HSE06+SOC run on Ga0.75In0.25P/AlP0.9375As0.0625 (substrate: GaP(001)) finished: conduction band lineup (second layer measured from the first layer) = -0.527 eV, valence band lineup (first layer measured from the second layer) = 0.640 eV, computed Eg(first layer) = 2.022 eV, computed Eg(second layer) = 2.135 eV
a dielectric-dependent hybrid+SOC run on β-AlGaO3/β-Ga2O3 on β-Al1.5In0.25Ga0.25O3(010) finished: conduction band lineup (second layer measured from the first layer) = -1.132 eV, computed Eg(first layer) = 6.339 eV, computed Eg(second layer) = 5.195 eV